First-principles data

Task: estimate the rev-vdW-DF2 result for Re4SSeTe6 (space group P3m1) (remark: doubtful; another spin order may be lower).
Answer: total spin moment 0.92 μB per formula unit

Q: What does DFT-r2SCAN give for AgTi3S6 (space group P-31m)?
A: The total spin moment is 0.00 μB per formula unit.

Q: What does DFT-r2SCAN give for Eu2SnS4 (space group Pbam)?
A: The total spin moment is 0.00 μB per formula unit.

Q: What does DFT-HSE06 give for Ca3BiI3 (space group Pm-3m)?
A: The total spin moment is 0.00 μB per formula unit.